CoSe in P63/mmc was studied in GGA-PBEsol, where its wavenumber of the lowest-lying optical phonon at the Brillouin zone centre (negative if imaginary) equals 94.28 1/cm, its directionally averaged linear coefficient of thermal expansion (CTE) at 300 K equals 14.12 10⁻⁶/K, its linear thermal expansion coefficient perpendicular to the c axis at 300 K equals 17.70 10⁻⁶/K, its macroscopic Grüneisen parameter at 300 K equals 2.288, its heat capacity at 300 K under constant pressure equals 49.94 J/(mol K) and its entropy at 298.15 K equals 68.44 J/(mol K).
MgYCu2 in Fm-3m, no. 225 was studied in PET-OMAD-S (machine-learned potential), where its wavenumber of the lowest-lying optical phonon at the Brillouin zone centre (negative if imaginary) equals 88.11 1/cm, its directionally averaged linear coefficient of thermal expansion (CTE) at 300 K equals 16.88 10⁻⁶/K, its macroscopic Grüneisen parameter at 300 K equals 1.656, its heat capacity at 300 K under constant pressure equals 97.76 J/(mol K) and its entropy at 298.15 K equals 152.20 J/(mol K).